According to r²SCAN, Sr2HfTiO6 in P4cc has a volume of the conventional unit cell of 258.0 Å³ and a number of atoms in the cell of 20.
At the r²SCAN level, lithium metaborate (LiBO2) in P4_12_12 shows a cell volume V of 116.2 Å³ and a number of atoms in the cell of 16.
According to GGA-PBEsol, SnSi2 in I4_1/amd has a volume of the conventional unit cell (Z = 4) of 292.8 Å³ and a volume per atom of 24.40 Å³.
At the SCAN+rVV10 level, RbVI3 in P6_3/mmc (remark: not the ground state) shows a cell volume V (10 atoms) of 379.0 Å³.
According to r²SCAN, YScSi in I4/mmm has a unit cell volume of 275.0 Å³ and a number of atoms in the cell of 12.
At the PET-OMAD-S (machine-learned potential) level, Zn3MoN4 in P2_1 shows a volume of the unit cell of 196.7 Å³, a number of atoms in the cell of 16 and a volume per atom of 12.30 Å³.
At the GGA-PBEsol level, brownmillerite Ca2Co2O5 in Ima2 (remark: not the ground state; doubtful: the cells may be in different spin or electronic states, so their differences needn't come from the stated change) shows a volume of the unit cell of 409.7 Å³ and a number of atoms in the cell of 36.
At the GGA-PBEsol level, Ag2CuInS4 in I-42m shows a unit-cell volume of 340.5 Å³ and a number of formula units Z of 2.
According to r²SCAN, MoMn2 in P6_3/mmc has a unit cell volume (Z = 4) of 162.4 Å³ and a volume per atom of 13.53 Å³.
At the PET-OMat-S+D3(BJ) (machine-learned potential) level, NaCd2AlS4 in I-42m shows a volume of the unit cell (Z = 2) of 378.2 Å³.
At the HISS level, ScCu5 in F-43m shows a conventional cell volume of 328.5 Å³ and a number of atoms in the cell of 24.
At the r2SCAN+rVV10 level, LiPb2O2Cl in Cm shows a unit cell volume (Z = 2) of 249.8 Å³.
According to GFN1-xTB (tight binding), 4H-Ag in P63/mmc has a cell volume V of 75.71 Å³ and a number of atoms in the cell of 4.
At the r2SCAN+D3(BJ) level, WMo2Se6 in P-6m2 shows a conventional cell volume of 190.0 Å³ and a number of atoms in the cell of 9.
At the PET-OMat-S (machine-learned potential) level, Co2PdSiO4 in Fmm2 shows a cell volume of 391.0 Å³ and a number of atoms in the cell of 32.
At the r²SCAN level, Na2Ca3PbO6 in C2/m shows a unit cell volume (Z = 2) of 318.7 Å³ and a volume per atom of 13.28 Å³.